Calculated properties

When Sc8RhIn3 (P63mc) is calculated with r²SCAN, the interband ε2 (3 eV) is 11 and the interband ε2 (5 eV) is 7.5.